Q: What does GGA-PBEsol give for ZrTi2PtO (I4/mcm)?
A: The lowest optical phonon at the zone centre (negative if imaginary) is 80.08 cm⁻¹, the resistivity from phonons at 300 K (in the basal plane) is 66.95 μΩ cm, the resistivity from phonons at 300 K (along c) is 55.10 μΩ cm, the electron-phonon coupling constant λ is 0.533 and the electrons' mean free path at 300 K is 2.721 nm.

Q: What does r²SCAN give for hexagonal MoRu3 (P63/mmc) (with the lattice vectors of MoCo3)?
A: The lowest optical phonon at the zone centre (negative if imaginary) is 184.6 cm⁻¹.

Q: What does GGA-PBEsol give for orthorhombic ReTiB2 (Amm2)?
A: The lowest optical phonon at the zone centre (negative if imaginary) is 212.1 cm⁻¹.

Q: What does r²SCAN give for triclinic Y4Al3GaO12 (P-1)?
A: The lowest optical phonon at the zone centre (negative if imaginary) is 126.6 cm⁻¹.

Q: What does PET-OMat-S (machine-learned potential) give for trigonal HfZrVN3 (P3m1) (remark: not the ground state)?
A: The lowest optical phonon at the zone centre (negative if imaginary) is 115.1 cm⁻¹.

Task: estimate the GFN1-xTB (tight binding) result for rhombohedral Pb4CdSe2Te3 (R3m).
Answer: lowest optical phonon at the zone centre (negative if imaginary) 41.74 cm⁻¹

Task: estimate the MACE-MPA-0 (machine-learned potential) result for tetragonal AlHf2Ti (P4/mmm).
Answer: lowest optical phonon at the zone centre (negative if imaginary) 81.28 cm⁻¹

Task: estimate the PET-MAD-S 1.6 (machine-learned potential) result for tetragonal BaLaPd2 (P4/mmm).
Answer: lowest optical phonon at the zone centre (negative if imaginary) 36.95 cm⁻¹

Task: estimate the r2SCAN+rVV10 result for rhombohedral GeSe2 (germanium(IV) selenide) (R-3m) (remark: doubtful: it relaxed to a cell whose proportions differ from the given one's by over 8%).
Answer: lowest optical phonon at the zone centre (negative if imaginary) 99.13 cm⁻¹

Task: estimate the MACE-MPA-0 (machine-learned potential) result for RuAg4 (R-3m) (on the lattice of RuPt4).
Answer: lowest optical phonon at the zone centre (negative if imaginary) 54.98 cm⁻¹

Task: estimate the PBEsol+D3(BJ) result for tetragonal AgZn2InO4 (I-42m).
Answer: lowest optical phonon at the zone centre (negative if imaginary) 17.10 cm⁻¹

Task: estimate the HSE result for δ-Pd2Al3 (under biaxial strain of +2% in the (11-20) plane).
Answer: lowest optical phonon at the zone centre (negative if imaginary) 135.6 cm⁻¹

Q: What does r2SCAN+D3(BJ) give for CuAlTe2 (Pm) (at 0.5 GPa)?
A: The lowest optical phonon at the zone centre (negative if imaginary) is 24.19 cm⁻¹.

Q: What does optPBE-vdW give for trigonal Cd3Se2Te (P3m1)?
A: The lowest optical phonon at the zone centre (negative if imaginary) is 27.97 cm⁻¹.

Task: estimate the HSE06+D3(BJ) result for trigonal NbReS3Se (P3m1).
Answer: lowest optical phonon at the zone centre (negative if imaginary) -84.19 cm⁻¹

Q: What does PET-OMat-S (machine-learned potential) give for cubic CaGa3 (Pm-3m)?
A: The lowest optical phonon at the zone centre (negative if imaginary) is 73.37 cm⁻¹.

Q: What does r²SCAN give for orthorhombic Li2CdI4 (Cmmm)?
A: The lowest optical phonon at the zone centre (negative if imaginary) is 44.02 cm⁻¹, the mean electronic relative permittivity is 4.168 and the long-wavelength refractive index (mean over directions) is 2.042.

Q: What does GGA-PBEsol give for Sc2SbBi (P63/mmc) (+1.5% biaxial strain in the (0001) plane, other dimensions held)?
A: The lowest optical phonon at the zone centre (negative if imaginary) is 55.41 cm⁻¹.

Q: What does HISS give for orthorhombic BiCuO4 (Cmmm) (under biaxial strain of -0.5% in the (001) plane) (remark: doubtful: it relaxed to a cell whose proportions differ from the given one's by over 8%)?
A: The lowest optical phonon at the zone centre (negative if imaginary) is -448.3 cm⁻¹.

Q: What does rVV10 give for monoclinic InSe (indium(II) selenide) (C2/m) (remark: doubtful: it relaxed to a cell whose proportions differ from the given one's by over 8%)?
A: The lowest optical phonon at the zone centre (negative if imaginary) is 50.35 cm⁻¹.

Q: What does EAM (force field) give for tetragonal CoNiCu2 (I-4m2)?
A: The lowest optical phonon at the zone centre (negative if imaginary) is 192.2 cm⁻¹.

Q: What does PET-OMAD-S (machine-learned potential) give for CaHfTiPt2 (I-4m2)?
A: The lowest optical phonon at the zone centre (negative if imaginary) is 94.83 cm⁻¹.

Q: What does r²SCAN give for rhombohedral Si3Ge11 (R3m)?
A: The lowest optical phonon at the zone centre (negative if imaginary) is 41.56 cm⁻¹, the mean lattice thermal conductivity at 300 K is 41.69 W/(m K), the lattice thermal conductivity across the c axis at 300 K is 47.31 W/(m K), the lattice thermal conductivity along the c axis at 300 K is 30.45 W/(m K) and the mean lattice thermal conductivity at 300 K with a single isotope of each element is 48.44 W/(m K).

Task: estimate the PET-OMAD-S (machine-learned potential) result for hexagonal BaPd2Al3 (P6/mmm).
Answer: lowest optical phonon at the zone centre (negative if imaginary) 91.61 cm⁻¹